formula; space group; system; theory; remark; result
AlIn2SbSe6; C2/c; -; r²SCAN+rVV10; -; "formation energy relative to the convex hull 85 meV per atom; cohesive energy of the solid 3.39 eV/atom; crystallographic density Dx 4.71 g cm⁻³; heat of formation with spin-orbit effects included -0.581 eV/atom"
C15 Pt2Na; -; -; r2SCAN meta-GGA; -; calculated energy gap 0.00 eV
B5P3Sb2; R3m; +3% biaxial strain in the (0001) plane; HSEsol; -; calculated energy gap 0.90 eV
Ti2P2O12S; Cc; -; HSE06 hybrid DFT; -; "calculated minimum direct energy gap 4.42 eV; calculated Eg (with SOC) 4.38 eV"
Ni2Ge3O8; C2/m; (100) slab, 14.1 Å thick; r²SCAN+rVV10; doubtful: it includes the strain energy of another functional's geometry; surface energy γ 0.83 J m⁻²
CoSe; P-3m1; neutral Se vacancy, 36-atom cell; r2SCAN meta-GGA; doubtful: the cells may be in different spin or electronic states, so their differences needn't come from the stated change; "N(E) within ~0.4 eV of EF 0.702 states/eV per atom; total spin magnetic moment of the cell 36.17 μB"
Hf0.61Nb0.39O2.195 glass; -; -; r²SCAN+rVV10; "a learned potential made the glass; this method failed its lab check; its conductivities tend to be low"; "thermal conductivity at 300 K from Allen-Feldman theory 0.768 W/mK; α(300 K) 0.323 mm²/s"
PdBaGe2; R-3m; -; r2SCAN meta-GGA; -; "ε″ (interband, 3 eV) 11; ε″ (interband, 5 eV) 7.1"
VMn2Tl3Te6; C2/m; -; r²SCAN+rVV10; -; "μ0M 0.36 T; electron spin polarisation at εF 83 %"
Sn2Pd5LaCa; P4/mmm; -; r2SCAN meta-GGA; -; "reflectance (λ = 450 nm) 52 %; reflectance (λ = 550 nm) 57 %; reflectance (λ = 633 nm) 50 %; reflectance (λ = 650 nm) 49 %"
PtTeSe/InSe heterobilayer; -; -; r²SCAN+rVV10 with HSE06 band edges; this method failed a lab check: barrier for holes; VBO (bottom layer relative to the top layer) -0.858 eV
rhombohedral GeSb2Te4 (0001)/SiC (110) (F-43m) heterostructure; -; -; r²SCAN+rVV10 with HSE06 band edges; -; VBO (film relative to the substrate) 1.38 eV